Calculated properties

1. rutile tin dioxide (P4$_{2}$/mnm, No. 136), Fe diffusing interstitially, charge state +3, unpaired electrons: 5: r2SCAN migration barrier (along [0 0 1]) 0.21 eV, upper bound on the migration barrier (in all three dimensions) 1.79 eV
2. La$_{5}$B$_{2}$O$_{2}$N$_{4}$ (C2/m, No. 12): r2SCAN elastic constant (C11) 271 GPa, elastic constant (C12) 87.7 GPa, elastic constant (C13) 86.0 GPa, elastic constant (C22) 212 GPa, elastic constant (C23) 73.9 GPa, elastic constant (C33) 250 GPa
3. YbCuAl (P$\bar{6}$2m, No. 189): r2SCAN reflectance (450 nm) 52 %, reflectance (550 nm) 54 %, reflectance (633 nm) 60 %, reflectance (650 nm) 60 %
4. MnHfF$_{6}$ (Fm$\bar{3}$m, No. 225): r2SCAN+U electron density of states mass 0.63 m_e, effective density of conduction states at 300 K 1.3e+19 per cm³, distance to the next conduction band of its spin 0.24 eV, hole density of states mass 42 m_e, effective density of valence states at 300 K 6.9e+21 per cm³, distance to the next valence band of its spin 0.00 eV
5. SnY$_{4}$S$_{7}$ (P$\bar{3}$m1, No. 164): r2SCAN+rVV10 density 3.831 g/cm³, mean distance to the nearest neighbour 2.715 Å, lattice constant a 4.018 Å, lattice constant c 21.66 Å, mean distance from the Y site to its 6 nearest neighbours 2.772 Å
6. CaCuSi (P-6m2): r2SCAN plasma frequency 5.32 eV, rms Fermi velocity 6.92 ×10⁵ m/s, resistivity times mean free path 13.0 ×10⁻¹⁶ Ω m², lowest plasma frequency 3.84 eV, highest plasma frequency 5.92 eV, resistivity times mean free path along best axis 11.5 ×10⁻¹⁶ Ω m²
7. Ti$_{5}$PtZn$_{4}$ (P4/mmm, No. 123): r2SCAN electrons per atom (filled shells, Ti 3d) 3.1, band centre from the Fermi level (filled shells, Ti 3d) -1.65 eV, electrons per atom (filled shells, Pt 5d) 8.9, band centre from the Fermi level (filled shells, Pt 5d) -4.29 eV, electrons per atom (filled shells, Zn 3d) 9.9, band centre from the Fermi level (filled shells, Zn 3d) -7.40 eV
8. CdHg$_{3}$Se$_{3}$Te (Cm, No. 8): PBEsol shear modulus (Hill average) 13.58 GPa, Young's modulus (Hill average) 37.19 GPa, highest zone-centre vibration of the computed cell 177.2 cm⁻¹, Poisson's ratio (Hill average) 0.369, longitudinal speed of sound in a polycrystal 2.963 km/s, transverse speed of sound in a polycrystal 1.351 km/s
9. FeSn2 (Fm-3m): r2SCAN sizes of spin moments (with spin-orbit coupling, Fe) 2.65 μB
10. V$_{2}$Mn (I4/mmm, No. 139): LDA density of states within about 0.2 eV of the Fermi level 0.470 states/eV per atom, mean Fermi velocity 5.520 10⁵ m/s
11. tetragonal SnO(001)/cubic BP(110) heterojunction: r2SCAN+rVV10 with HSE06 band edges valence offset (film less substrate) 0.190 eV, conduction offset (film less substrate) -1.52 eV
12. ZrBeGe (P6$_{3}$/mmc, No. 194): r2SCAN volume 15.1 Å³/atom
13. P$_{4}$O$_{7}$Se (P$\bar{1}$, No. 2): G0W0 with spin-orbit coupling calculated band gap 6.22 eV
14. GdNi5 (P6/mmm): r2SCAN resistivity times mean free path along worst axis 12.3 ×10⁻¹⁶ Ω m², spin polarisation of current -5 %
15. Ta$_{2}$VMn (P4/mmm, No. 123): r2SCAN mean Bader charge (Ta) 0.24 e, mean Bader charge (V) 0.32 e, mean Bader charge (Mn) -0.80 e
16. CaPb$_{2}$As$_{2}$ (R$\bar{3}$m, No. 166): r2SCAN+rVV10 permittivity at 633 nm (ε1) 19, permittivity at 633 nm (ε2) 8.4